First-principles data

| Formula | Space group | Method | Result |
|---|---|---|---|
| monoclinic DyH₆P₃O₆ | C2/m, No. 12 | r2SCAN+rVV10 | electrons per atom (filled shells, Dy 5d) 1.2; band centre from the valence band top (filled shells, Dy 5d) -3.33 eV; electrons per atom (filled shells, H 1s) 1.0; band centre from the valence band top (filled shells, H 1s) -3.94 eV; electrons per atom (filled shells, P 3p) 1.9; band centre from the valence band top (filled shells, P 3p) -4.83 eV |
| tetragonal GaPt₇Ca₂Si₃ | I4̄m2, No. 119 | r²SCAN | electrons per atom (filled shells, Si 3p) 3.0; band centre from the Fermi level (filled shells, Si 3p) -4.12 eV |
| monoclinic C₁₀H₁₁NO₂ | P2₁, No. 4 | r2SCAN+rVV10 | electrons per atom (filled shells, N 2p) 3.5; band centre from the valence band top (filled shells, N 2p) -3.20 eV |
| La2IrAuC | P4/mmm | r²SCAN | electrons per atom (filled shells, La 5d) 2.0; band centre from the Fermi level (filled shells, La 5d) -2.76 eV; electrons per atom (filled shells, La 4f) 0.2; band centre from the Fermi level (filled shells, La 4f) -2.34 eV; electrons per atom (filled shells, Ir 5d) 7.6; band centre from the Fermi level (filled shells, Ir 5d) -3.11 eV |
| orthorhombic CuNiZrSc | Amm2, No. 38 | r²SCAN | electrons per atom (filled shells, Sc 3d) 1.9; band centre from the Fermi level (filled shells, Sc 3d) -1.87 eV; electrons per atom (filled shells, Zr 4d) 3.2; band centre from the Fermi level (filled shells, Zr 4d) -2.05 eV; electrons per atom (filled shells, Ni 3d) 8.8; band centre from the Fermi level (filled shells, Ni 3d) -2.22 eV |
| cubic Fe₃Sb | Fm3̄m, No. 225 | r²SCAN | electrons per atom (filled shells, Fe 3d) 6.9; band centre from the Fermi level (filled shells, Fe 3d) -2.56 eV; electrons per atom (filled shells, Sb 5s) 1.5; band centre from the Fermi level (filled shells, Sb 5s) -11.27 eV; electrons per atom (filled shells, Sb 5p) 3.8; band centre from the Fermi level (filled shells, Sb 5p) -5.19 eV |
| orthorhombic NiW₃B₃ | Cmcm, No. 63 | r²SCAN | electrons per atom (filled shells, W 5d) 4.9; band centre from the Fermi level (filled shells, W 5d) -4.16 eV; electrons per atom (filled shells, Ni 3d) 8.7; band centre from the Fermi level (filled shells, Ni 3d) -3.16 eV; electrons per atom (filled shells, B 2p) 2.6; band centre from the Fermi level (filled shells, B 2p) -5.71 eV |
| Y3IrPd2Sn3 | P-62m | r²SCAN | electrons per atom (filled shells, Y 4d) 2.0; band centre from the Fermi level (filled shells, Y 4d) -2.33 eV; electrons per atom (filled shells, Ir 5d) 8.1; band centre from the Fermi level (filled shells, Ir 5d) -2.63 eV; electrons per atom (filled shells, Pd 4d) 9.3; band centre from the Fermi level (filled shells, Pd 4d) -3.37 eV |
| rhombohedral Y₈SiTe₃S₃ | R3̄m, No. 166 | r2SCAN+rVV10 | electrons per atom (filled shells, Te 5p) 4.5; band centre from the Fermi level (filled shells, Te 5p) -4.09 eV; electrons per atom (filled shells, S 3p) 4.6; band centre from the Fermi level (filled shells, S 3p) -5.46 eV |
| TaVRuGa | F-43m | r²SCAN | electrons per atom (filled shells, Ga 4s) 1.1; band centre from the Fermi level (filled shells, Ga 4s) -7.85 eV; electrons per atom (filled shells, Ga 4p) 2.5; band centre from the Fermi level (filled shells, Ga 4p) -3.71 eV |
| triclinic CsAsBrF₃ | P1̄, No. 2 | r²SCAN | electrons per atom (filled shells, Br 4p) 5.6; band centre from the valence band top (filled shells, Br 4p) -0.52 eV; electrons per atom (filled shells, F 2p) 5.6; band centre from the valence band top (filled shells, F 2p) -4.60 eV |
| monoclinic Sn₂AuAs₃ | Cc, No. 9 | r2SCAN+rVV10 | electrons per atom (filled shells, Au 5d) 9.6; band centre from the Fermi level (filled shells, Au 5d) -4.62 eV; electrons per atom (filled shells, Sn 5s) 1.4; band centre from the Fermi level (filled shells, Sn 5s) -8.33 eV; electrons per atom (filled shells, Sn 5p) 2.2; electrons per atom (filled shells, As 4s) 1.7 |
| tetragonal PdCo₂Nb₈Sb₄ | I4̄2m, No. 121 | r²SCAN | electrons per atom (filled shells, Sb 5s) 1.4; band centre from the Fermi level (filled shells, Sb 5s) -10.52 eV; electrons per atom (filled shells, Sb 5p) 3.5; band centre from the Fermi level (filled shells, Sb 5p) -3.91 eV |
| monoclinic PdTl₂F₈ | C2/m, No. 12 | r²SCAN | electrons per atom (filled shells, F 2p) 5.6; band centre from the valence band top (filled shells, F 2p) -3.72 eV |
| orthorhombic Cu₂Rh₂La₃Ge₄ | Immm, No. 71 | r²SCAN | electrons per atom (filled shells, La 5d) 2.1; band centre from the Fermi level (filled shells, La 5d) -2.39 eV; electrons per atom (filled shells, La 4f) 0.2; band centre from the Fermi level (filled shells, La 4f) -1.92 eV; electrons per atom (filled shells, Rh 4d) 8.3; band centre from the Fermi level (filled shells, Rh 4d) -2.95 eV |
| cubic AlRhRuV | F4̄3m, No. 216 | r²SCAN | electrons per atom (filled shells, Al 3p) 2.2; band centre from the Fermi level (filled shells, Al 3p) -4.18 eV |